Calculated properties

Calculations on K4ZnO3 (No. 2) with DFT-r2SCAN yield an elastic stiffness constant C24 of 1.3 GPa, an elastic stiffness constant C25 of -1.9 GPa, an elastic stiffness constant C26 of -3.4 GPa, an elastic stiffness constant C34 of -2.5 GPa, an elastic stiffness constant C35 of 0.8 GPa and an elastic stiffness constant C36 of -5.6 GPa.
Calculations on Y2GeSi2 (Immm) with DFT-r2SCAN yield an elastic stiffness constant C11 of 137 GPa, an elastic stiffness constant C12 of 41.2 GPa, an elastic stiffness constant C13 of 62.9 GPa, an elastic stiffness constant C22 of 127 GPa, an elastic stiffness constant C23 of 47.5 GPa and an elastic stiffness constant C33 of 194 GPa.
Calculations on NaAlSi (No. 129) with DFT-r2SCAN yield an elastic stiffness constant C11 of 102 GPa, an elastic stiffness constant C12 of 29.3 GPa, an elastic stiffness constant C13 of 19.4 GPa, an elastic stiffness constant C33 of 68.8 GPa, an elastic stiffness constant C44 of 25.0 GPa and an elastic stiffness constant C66 of 23.8 GPa.
With DFT-r2SCAN, we obtain for MnRh2Te2Se2 (No. 12) an elastic stiffness constant C11 of 112 GPa, an elastic stiffness constant C12 of 38.8 GPa, an elastic stiffness constant C13 of 44.2 GPa, an elastic stiffness constant C22 of 138 GPa, an elastic stiffness constant C23 of 63.7 GPa and an elastic stiffness constant C33 of 110 GPa.
Calculations on C15H12F2O2 (No. 2) with r2SCAN+rVV10 yield an elastic stiffness constant C44 of 2.9 GPa, an elastic stiffness constant C55 of 5.0 GPa, an elastic stiffness constant C66 of 2.4 GPa, an elastic stiffness constant C14 of -0.3 GPa, an elastic stiffness constant C15 of -0.9 GPa and an elastic stiffness constant C16 of -0.9 GPa.
With r2SCAN+rVV10, we obtain for Rb8Sb2Se (No. 71) an elastic stiffness constant C11 of 27.4 GPa, an elastic stiffness constant C12 of 10.0 GPa, an elastic stiffness constant C13 of 5.2 GPa, an elastic stiffness constant C22 of 20.8 GPa, an elastic stiffness constant C23 of 11.2 GPa and an elastic stiffness constant C33 of 19.0 GPa.
With DFT-r2SCAN, we obtain for monoclinic Fe4Al13 an elastic stiffness constant C44 of 68.7 GPa, an elastic stiffness constant C55 of 86.8 GPa, an elastic stiffness constant C66 of 82.3 GPa, an elastic stiffness constant C15 of 2.4 GPa, an elastic stiffness constant C25 of 9.1 GPa and an elastic stiffness constant C35 of -5.5 GPa.
With DFT-r2SCAN, we obtain for BaMg2ZnGe (No. 107) an elastic stiffness constant C11 of 88.4 GPa, an elastic stiffness constant C12 of 18.7 GPa, an elastic stiffness constant C13 of 26.8 GPa, an elastic stiffness constant C33 of 71.6 GPa, an elastic stiffness constant C44 of 38.3 GPa and an elastic stiffness constant C66 of 31.6 GPa.